r²SCAN gives tetragonal Sr<sub>2</sub>Pd<sub>4</sub>Ga<sub>3</sub>Ge (space group #115) an orbital-resolved DOS at E<sub>F</sub> for Sr 4d (eV⁻¹ per Sr atom) of 0.41, an orbital-resolved DOS at E<sub>F</sub> for Pd 4d (eV⁻¹ per Pd atom) of 0.25, an orbital-resolved DOS at E<sub>F</sub> for Ga 4s (eV⁻¹ per Ga atom) of 0.079, an orbital-resolved DOS at E<sub>F</sub> for Ga 4p (eV⁻¹ per Ga atom) of 0.50, an orbital-resolved DOS at E<sub>F</sub> for Ge 4s (eV⁻¹ per Ge atom) of 0.039 and an orbital-resolved DOS at E<sub>F</sub> for Ge 4p (eV⁻¹ per Ge atom) of 0.60.

r2SCAN+rVV10 predicts that Ag2PtBr5 (space group Cmcm) has an orbital-resolved DOS at E<sub>F</sub> for Ag 4d (eV⁻¹ per Ag atom) of 0.004, an orbital-resolved DOS at E<sub>F</sub> for Pt 5d (eV⁻¹ per Pt atom) of 0.20 and an orbital-resolved DOS at E<sub>F</sub> for Br 4p (eV⁻¹ per Br atom) of 0.049.

r²SCAN predicts that orthorhombic La<sub>11</sub>Mg<sub>9</sub>Co<sub>4</sub> (space group #65) has an orbital-resolved DOS at E<sub>F</sub> for La 5d (eV⁻¹ per La atom) of 1.04, an orbital-resolved DOS at E<sub>F</sub> for La 4f (eV⁻¹ per La atom) of 0.084 and an orbital-resolved DOS at E<sub>F</sub> for Co 3d (eV⁻¹ per Co atom) of 0.23.

r²SCAN gives Ca2Cu2Zn3 (space group C2/m) an orbital-resolved DOS at E<sub>F</sub> for Ca 3d (eV⁻¹ per Ca atom) of 0.57, an orbital-resolved DOS at E<sub>F</sub> for Cu 3d (eV⁻¹ per Cu atom) of 0.068 and an orbital-resolved DOS at E<sub>F</sub> for Zn 3d (eV⁻¹ per Zn atom) of 0.008.

r²SCAN predicts that monoclinic V<sub>2</sub>IrPt<sub>8</sub> (space group #12) has an orbital-resolved DOS at E<sub>F</sub> for V 3d (eV⁻¹ per V atom) of 1.28, an orbital-resolved DOS at E<sub>F</sub> for Ir 5d (eV⁻¹ per Ir atom) of 1.32 and an orbital-resolved DOS at E<sub>F</sub> for Pt 5d (eV⁻¹ per Pt atom) of 0.69.

r²SCAN gives rhombohedral Ti<sub>2</sub>Pt<sub>3</sub>Cu<sub>3</sub> (space group #155) an orbital-resolved DOS at E<sub>F</sub> for Ti 3d (eV⁻¹ per Ti atom) of 0.67, an orbital-resolved DOS at E<sub>F</sub> for Pt 5d (eV⁻¹ per Pt atom) of 0.22 and an orbital-resolved DOS at E<sub>F</sub> for Cu 3d (eV⁻¹ per Cu atom) of 0.092.

r²SCAN predicts that tetragonal ThMn<sub>2</sub>Si<sub>2</sub> (space group #139) has an orbital-resolved DOS at E<sub>F</sub> for Th 6d (eV⁻¹ per Th atom) of 0.43, an orbital-resolved DOS at E<sub>F</sub> for Th 5f (eV⁻¹ per Th atom) of 0.14, an orbital-resolved DOS at E<sub>F</sub> for Mn 3d (eV⁻¹ per Mn atom) of 0.44 and an orbital-resolved DOS at E<sub>F</sub> for Si 3p (eV⁻¹ per Si atom) of 0.096.

r²SCAN predicts that Zr3O (space group P6322) has an orbital-resolved DOS at E<sub>F</sub> for Zr 4d (eV⁻¹ per Zr atom) of 0.82 and an orbital-resolved DOS at E<sub>F</sub> for O 2p (eV⁻¹ per O atom) of 0.039.

r²SCAN predicts that tetragonal Y<sub>5</sub>Au<sub>4</sub>Al (space group #123) has an orbital-resolved DOS at E<sub>F</sub> for Y 4d (eV⁻¹ per Y atom) of 0.65, an orbital-resolved DOS at E<sub>F</sub> for Au 5d (eV⁻¹ per Au atom) of 0.081 and an orbital-resolved DOS at E<sub>F</sub> for Al 3p (eV⁻¹ per Al atom) of 0.29.

r2SCAN+rVV10 predicts that orthorhombic FrKSb<sub>3</sub> (space group #69) has an orbital-resolved DOS at E<sub>F</sub> for Sb 5s (eV⁻¹ per Sb atom) of 0.004 and an orbital-resolved DOS at E<sub>F</sub> for Sb 5p (eV⁻¹ per Sb atom) of 0.042.

r2SCAN+U gives cubic BiMn<sub>6</sub>O<sub>8</sub>(PO<sub>4</sub>) (space group #216) an orbital-resolved DOS at E<sub>F</sub> for Bi 6s (eV⁻¹ per Bi atom) of 0.022, an orbital-resolved DOS at E<sub>F</sub> for Bi 6p (eV⁻¹ per Bi atom) of 0.038, an orbital-resolved DOS at E<sub>F</sub> for Mn 3d (eV⁻¹ per Mn atom) of 0.39, an orbital-resolved DOS at E<sub>F</sub> for P 3p (eV⁻¹ per P atom) of 0.003 and an orbital-resolved DOS at E<sub>F</sub> for O 2p (eV⁻¹ per O atom) of 0.17.

r²SCAN predicts that hexagonal UPdSn (space group #194) has an orbital-resolved DOS at E<sub>F</sub> for U 6d (eV⁻¹ per U atom) of 0.20, an orbital-resolved DOS at E<sub>F</sub> for U 5f (eV⁻¹ per U atom) of 0.78, an orbital-resolved DOS at E<sub>F</sub> for Pd 4d (eV⁻¹ per Pd atom) of 0.15, an orbital-resolved DOS at E<sub>F</sub> for Sn 5s (eV⁻¹ per Sn atom) of 0.017 and an orbital-resolved DOS at E<sub>F</sub> for Sn 5p (eV⁻¹ per Sn atom) of 0.17.

r²SCAN predicts that Y2Ni2Si (space group C2/c) has an orbital-resolved DOS at E<sub>F</sub> for Y 4d (eV⁻¹ per Y atom) of 0.70, an orbital-resolved DOS at E<sub>F</sub> for Ni 3d (eV⁻¹ per Ni atom) of 0.40 and an orbital-resolved DOS at E<sub>F</sub> for Si 3p (eV⁻¹ per Si atom) of 0.35.

r²SCAN gives orthorhombic Pr<sub>3</sub>Zn<sub>11</sub> (space group #71) an orbital-resolved DOS at E<sub>F</sub> for Pr 5d (eV⁻¹ per Pr atom) of 1.08 and an orbital-resolved DOS at E<sub>F</sub> for Zn 3d (eV⁻¹ per Zn atom) of 0.009.

r²SCAN predicts that RhSn3 (space group Cmce) has an orbital-resolved DOS at E<sub>F</sub> for Rh 4d (eV⁻¹ per Rh atom) of 0.30, an orbital-resolved DOS at E<sub>F</sub> for Sn 5s (eV⁻¹ per Sn atom) of 0.059 and an orbital-resolved DOS at E<sub>F</sub> for Sn 5p (eV⁻¹ per Sn atom) of 0.21.

r²SCAN predicts that orthorhombic Nb<sub>3</sub>Pd (space group #65) has an orbital-resolved DOS at E<sub>F</sub> for Nb 4d (eV⁻¹ per Nb atom) of 0.81 and an orbital-resolved DOS at E<sub>F</sub> for Pd 4d (eV⁻¹ per Pd atom) of 0.26.